Simulation summary

hexagonal Re(10$\bar{1}$0) on top of hexagonal ZrNi$_{3}$(0001) by r2SCAN+rVV10 → ideal work of separation 5.23 J m⁻², minimum distance across the interface d$_{min}$ 2.51 Å, contact potential difference Φ(Re) − Φ(ZrNi$_{3}$) 0.136 eV
TaNi in Pmma by r2SCAN → average DOS within approximately ±0.4 eV of the Fermi level 0.843 states/eV per atom
Cu2 La1 Pd1 in Cmcm, No. 63 by r2SCAN → La-site V$_{zz}$ 5.18 ×10²¹ V/m², asymmetry parameter η of the La EFG tensor 0.16, magnitude of C$_{Q}$(La) 25.8 MHz, position of the highest-frequency peak in the lanthanum NQR spectrum 5.51 MHz, Pd-site V$_{zz}$ 10.8 ×10²¹ V/m², asymmetry parameter η of the Pd EFG tensor 0.17
tetragonal AlGaAs$_{2}$(112) [zincblende (110)]/tetragonal InGaAs$_{2}$(100) [zincblende (110)] interface, lattice match 4 by HSE06 (remark: not checked against measurements) → valence band offset ΔE$_{v}$ (positive if lower in InGaAs$_{2}$) -0.45 eV, conduction band offset ΔE$_{c}$ (positive if lower in InGaAs$_{2}$) 0.73 eV
amorphous La$_{0.58}$Hf$_{0.42}$O$_{1.04}$N$_{0.45}$ by r2SCAN+rVV10 (remark: a learned potential made the glass) → mass density ρ$_{m}$ 7.44 g/cm³
PbO in P4/nmm by PBEsol → static k value 15.8; vs measured: static permittivity 25.9 (tetragonal)
In1 Sb1 Te2 in R3m, No. 160 by r2SCAN+rVV10 → interband ε$_{2}$ at 0.5 eV 3.6, interband ε$_{2}$ at 0.75 eV 9.3, interband ε$_{2}$ at 1 eV 21, interband ε$_{2}$ at 1.25 eV 45, interband ε$_{2}$ at 1.5 eV 57, interband ε$_{2}$ at 2 eV 44
Ce1 Cu1 F8 K2 in P$\bar{1}$, No. 2 by r2SCAN → convex hull distance ΔE$_{hull}$ 74 meV atom⁻¹, cohesive energy 4.53 eV/atom, crystallographic density D$_{x}$ 3.77 g/cm³
half-Heusler MgCuBi by r2SCAN → mean on-site interatomic force constant (IFC) for Mg 52 N/m, mean on-site interatomic force constant (IFC) for Cu 72 N/m, mean on-site interatomic force constant (IFC) for Bi 104 N/m
Mn1 Ni1 Rb1 S3 in P2$_{1}$/m, No. 11 by r2SCAN → 3d-projected local density of states at the Fermi level per eV per nickel atom 0.55, 3d-projected local density of states at the Fermi level per eV per manganese atom 0.066, 3p-projected local density of states at the Fermi level per eV per sulfur atom 0.20
Y3PdIn2Al3 in P-62m by r2SCAN → mean atomic volume 21.9 Å3/atom
Bi2 Ir1 O6 in Pc, No. 7, 300 K by r2SCAN → κ$_{L}$,a 1.0 W m-1 K-1, κ$_{L}$,b 2.3 W m-1 K-1, κ$_{lat}$ (c axis) 2.7 W m-1 K-1
Ni8Pt6Cu in P-1 by r2SCAN → density of states at the Fermi level with spin-orbit coupling 0.97 per eV per atom, spin-orbit-corrected cohesive energy E$_{coh}$ 4.84 eV/atom
TbCoGa in Pnma by r2SCAN → max. spin moment in a sphere (excl. 4f moments) 1.06 μB, altermagnetic stabilisation energy, min E$_{other}$ − min E$_{AM}$ -21 meV per magnetic atom
La2Pd3ZnSn4 in P-4m2 by r2SCAN → L* 76, redness (a*) 2, color parameter b* 5, metric chroma C*$_{ab}$ 5
1T-TaS$_{2}$ by r2SCAN+rVV10 → NN Ta–S separation 2.47 Å
Ag3 Ga3 Mg1 in R$\bar{3}$, No. 148 by r2SCAN → average net Bader charge per Mg atom 1.57 e, average net Bader charge per Ag atom -0.63 e, average net Bader charge per Ga atom 0.10 e
Ba1 O4 Te1 in I4$_{1}$/a, No. 88 by r2SCAN → Ba-site V$_{zz}$ -2.15 ×10²¹ V/m², asymmetry parameter η of the Ba EFG tensor 0.00, magnitude of C$_{Q}$(Ba) 12.3 MHz, position of the highest-frequency peak in the barium NQR spectrum 6.14 MHz, Te-site V$_{zz}$ 3.09 ×10²¹ V/m², asymmetry parameter η of the Te EFG tensor 0.00
Ba3 Cu2 O5 S2 Sc2 in I4/mmm, No. 139 by r2SCAN → r.m.s. amplitude of thermal vibration of O along the c-axis at T = 298 K 0.110 Å, O RMS displacement ⊥ c at 298 K 0.085 Å, r.m.s. amplitude of thermal vibration of S along the c-axis at T = 298 K 0.109 Å, S RMS displacement ⊥ c at 298 K 0.095 Å
Cd1 Dy1 Ni4 in F$\bar{4}$3m, No. 216 by r2SCAN → mean atomic volume 14.0 Å3/atom
La3 Pa1 Rb4 Te8 in R$\bar{3}$m, No. 166 by r2SCAN+rVV10 → electronic density of states at the Fermi level N(E$_{F}$) 0.34 per eV per atom
CaLaAu in P-62m by r2SCAN → net magnetization 0.08 μB per atom
F8 Ti1 Zn2 in C2/m, No. 12, free carriers (electrons) by HSE06 + SOC (remark: The electrons are so heavy that they may hop rather than move in bands, which the calculation assumes) → maximum PF/τ at 300 K 5.6 ×10¹⁰ W/(m K² s), maximum PF/τ at 600 K 6.6 ×10¹⁰ W/(m K² s), maximum PF/τ at 900 K 5.5 ×10¹⁰ W/(m K² s)
amorphous Si89Al11 oxynitride with 66% N by r2SCAN with HSE06's shift (remark: a learned potential made the glass) → calculated E$_{Tauc}$ 4.726 eV, index of refraction at 633 nm 1.867
tetragonal CuAlTe$_{2}$(110) on top of monoclinic TiS$_{3}$(001) by r2SCAN+rVV10 → ideal work of separation 0.20 J m⁻², minimum distance across the interface d$_{min}$ 2.28 Å, dipole potential step across the interface 0.07 eV
Hf1 O4 Si1, neutral O vacancy (VO), zircon-type, net charge 0 by CCSD(T) embedded in RPA+ (remark: this method missed its lab check) → defect formation energy (DFE) w.r.t. one half of a free O$_{2}$ molecule 6.48 eV
Ga2 Ir1 Rh1 Y2 in Pmc2$_{1}$, No. 26 by r2SCAN → bare conduction-electron plasma energy E$_{p}$ 2.87 eV, unscreened plasma energy (minimum over polarisation directions) 2.48 eV, lowest plasmon energy 14.67 eV, percentage of solar radiation absorbed by an opaque slab 47 %, visible light transmittance of a 10 nm film 24 %, hyperbolic spectral bandwidth Δ(ħω) 0.00 eV
As4 Be2 Ge1 Sn1 in I$\bar{4}$, No. 82, holes by HSE06 + SOC → 900 K Seebeck coefficient when doped to 1e+18 carriers per cubic centimeter 598 μV K⁻¹, 900 K Seebeck coefficient when doped to 1e+19 carriers per cubic centimeter 404 μV K⁻¹, 900 K Seebeck coefficient when doped to 1e+20 carriers per cubic centimeter 224 μV K⁻¹, 900 K Seebeck coefficient when doped to 1e+21 carriers per cubic centimeter 93 μV K⁻¹
Ga6 Mn2 P1 in Cmm2, No. 35 by r2SCAN → E$_{form}$ -0.19 eV/atom
Mo4 Se3 in R$\bar{3}$m, No. 166, using the Bi$_{4}$Se$_{3}$ cell parameters by rVV10 → frequency of the lowest Γ-point optical mode (negative values denote imaginary frequencies) -53.49 cm-1
Cr1 Te6 Ti2 in P$\bar{3}$m1, No. 164 by r2SCAN+rVV10 → modulus of the Cr atomic spin moment with SO coupling 2.98 μB, total spin moment M$_{spin}$ with spin–orbit coupling (SOC) 2.64 μB per formula unit
Al2 Co1 Ir2 Pd1 Ti2 in P$\bar{4}$m2, No. 115 by r2SCAN (remark: metallic, and in good metals electrons carry most of the heat) → K/G 2.84, speed of longitudinal sound waves 5.45 km s⁻¹, transverse speed of sound 2.67 km s⁻¹, average elastic wave velocity v$_{m}$ 3.00 km s⁻¹, θ$_{D}$ 370 K, minimum phonon thermal conductivity 1.0 W m-1 K-1